Calculated properties

r²SCAN+SOC run on LaBi (space group Fm-3m) (remark: The undoped crystal's own electrons and holes change the coefficient by 10 μV/K or more up to 10²⁰ per cm³ at 300 K, up to 10²⁰ at 600 K and up to 10²¹ at 900 K, and the second set's often at heavier doping and lower temperature too. Those values, of which some even have their sign reversed, hang on the overlap, and on giving electrons and holes the same relaxation time. r2SCAN can close a real gap. HSE06 gives these bands no gap) finished: intrinsic S at room temperature = -11 uV/K, intrinsic S at 600 K = -17 uV/K, intrinsic S at 900 K = -17 uV/K
DFT-PBEsol run on (111)-oriented HfOs3B surface (space group Pm-3m) finished: specific surface energy = 3.05 J/m²
DFT-PBEsol run on ordered MgAgGaSe0.5S2.5 (space group P1) finished: formation energy = -0.79 eV per atom
DFT (r2SCAN) run on Ca3Cu4Zn4 (space group I-43m) finished: intrinsic resistivity at 300 K = 24.0 uOhm cm
r²SCAN+U run on Zn2MnTa2O8 (space group C2/c) finished: theoretical Eg = 3.24 eV
DFT (r2SCAN) run on ordered Ba1.5Sr0.5CaMoO6 (space group P-4m2) finished: shortest Mo–O distance = 1.90 Å, shortest Ca–O distance = 2.25 Å, shortest Sr–O distance = 2.93 Å, shortest Ba–O distance = 2.94 Å
strained cells' stresses (r²SCAN+rVV10) run on LiZr2Rh2CuSn2 (space group R3m), temperature: 600, bands: hse06, carriers: holes, doping: 19 finished: longitudinal modulus used as AMSET input = 215 GPa
DFT (r2SCAN) run on HfIrGe (space group Pnma) finished: average volume per atom = 16.4 Å^3/atom
r²SCAN+SOC run on Rb2CaCuCl5 (space group Cmc21) finished: valence-band spin-splitting energy = 6 meV, coefficient α of the SOC-induced valence-band spin splitting = 0.13 eV Å, conduction-electron spin splitting = 0.00 meV
DFT (r2SCAN) run on Cu2AgAu3 (space group P4/mmm) finished: mean Bader charge on copper atoms = 0.37 e, mean Bader charge on silver atoms = 0.20 e, mean Bader charge on gold atoms = -0.31 e
DFT (r2SCAN) run on ZrPd4Zn2In (space group P4/mmm) finished: worst-axis resistivity scaling figure of merit ρ0 × λ = 17.7 ×10⁻¹⁶ Ω m²
DFT (r2SCAN) run on Ag2Au3F6 (space group R-3c) finished: real permittivity ε′ at 633 nm = 4.3, dielectric loss factor ε″ at 633 nm wavelength = 0.82
r²SCAN+rVV10 run on (NH4)3NaSn4F12 (space group P1) finished: EST (hole) = 1.35 eV, energy of the self-trapped hole level above the valence band maximum = 3.17 eV
DFT (r2SCAN) run on LiAuS (space group Cmcm) (remark: doubtful: it relaxed to a cell whose proportions differ from the given one's by over 8%) finished: theoretical Eg (direct) = 2.302 eV
r²SCAN+rVV10 and r²SCAN run on Ca3As2P (space group P-62m) finished: stiffness coefficient c11 = 100 GPa, stiffness coefficient c12 = 37.4 GPa, stiffness coefficient c13 = 24.9 GPa, stiffness coefficient c33 = 114 GPa, stiffness coefficient c44 = 35.0 GPa
PET-OMat-S+D3(BJ) (machine-learned potential) run on ordered BCl1.5I1.5 (space group Pm), at a pressure of 4.5 GPa finished: frequency of the lowest Γ-point optical mode (negative values denote imaginary frequencies) = 45.12 cm-1
r²SCAN+rVV10 run on Rb3Sc2CrTe6 (space group C2/m) finished: electron effective mass along a direction 17° from [100] = 1.8 mₑ, electron effective mass me* along the b direction = 2.2 mₑ, electron effective mass at 17° from c* = 8.2 mₑ
GAM run on Sr3RuO6 (space group C2/m) finished: magnetic moment per atom = 0.20 μ_B/atom
hybrid DFT (HSE06) run on YAB (YAl3(BO3)4), zirconium replacing yttrium finished: (0/+1) donor level above the valence band = 4.60 eV, (0/+1) donor level below the conduction band = 2.76 eV, (−1/0) acceptor level above the valence band = 6.48 eV, (−1/0) acceptor level below the conduction band = 0.89 eV, (−2/−1) double acceptor level above the valence band = 6.48 eV, (−2/−1) double acceptor level below the conduction band = 0.89 eV
DFT (r2SCAN) run on Fe3AlSi2 (space group P-3m1) finished: bulk modulus B = 252 GPa
DFT (r2SCAN) run on Cu3PSe2S2 (space group Pmn21) finished: Fröhlich α (electrons) = 0.119, stabilisation energy of the electron polaron = 3.6 meV, electron polaron mass = 0.20 mₑ, mean LO phonon frequency ωLO = 31 meV
DFT (LDA) run on V3GaC2 (space group P63/mmc), tin replacing gallium, 1/8 substitution finished: N(E) within ~0.4 eV of EF = 0.591 states/eV per atom
r²SCAN, against HSE06's band edges run on Ca3Al3SbSi2O14 (space group P321), hydrogen interstitial finished: donor transition level below the conduction band minimum = 1.34 eV, depth of the deepest CTL from the closest band edge = 1.34 eV, acceptor ionization energy ΔEA from the valence band edge = 4.66 eV, H⁺ interstitial formation energy at the top of the valence band (chemical potential from H2 gas) = -2.51 eV
hybrid DFT (HSE06) run on (013)-oriented DySI surface (space group Pmmn), I-terminated, with S and Dy beneath, from the bulk band edges (remark: 4f levels left out) finished: surface ionization energy = 7.05 eV
r²SCAN+rVV10 run on La2SiP (space group Cmcm) finished: shortest Si–Si bond length = 2.54 Å, shortest La–P distance = 2.89 Å
DFT (r2SCAN) run on Nb3InC (space group Cmcm) (remark: metallic, and in good metals electrons carry most of the heat) finished: bulk modulus divided by modulus of rigidity = 2.90, longitudinal wave speed cL = 5.38 km/s, transverse speed of sound = 2.61 km/s, average speed of sound = 2.94 km/s, T_Debye = 344 K, minimum lattice thermal conductivity = 0.92 W/mK
PET-OMat-S (machine-learned potential) run on AgZnBi (space group C2/m), under biaxial strain of +2.4% in the (010) plane, other dimensions fixed finished: total energy per atom referenced to zero strain = 8.040 meV atom⁻¹, half-trace of the in-plane stress tensor (compression negative) = 2.062 GPa
DFT (r2SCAN) run on TaRuP (space group Pnma) finished: PDOS(EF) of tantalum 5d orbitals per eV per atom of Ta = 0.29, PDOS(EF) of ruthenium 4d orbitals per eV per atom of Ru = 0.23, PDOS(EF) of phosphorus 3p orbitals per eV per atom of P = 0.031
r²SCAN+rVV10 run on AlSe (space group P63mc) (remark: without LO-TO splitting) finished: maximum zone-center phonon frequency (no LO-TO splitting) = 461 cm-1
PBE0-1/3 run on Rh2O3(II)-type In2O3, (010) in-plane biaxial strain of -3% finished: theoretical Eg (direct) = 4.260 eV, total energy per atom referenced to zero strain = 23.43 meV atom⁻¹, half-trace of the in-plane stress tensor (compression negative) = -10.72 GPa; vs experiment: unstrained In2O3 (Ia-3): band gap = 2.6 eV
optB86b-vdW run on V2MoTe6 (space group C2/m), -0.75% axial strain in the [100] direction finished: theoretical Eg = 0.00 eV
DFT (r2SCAN) run on AgSi2H2Br (space group P21/m) finished: average volume per atom = 20.3 Å^3/atom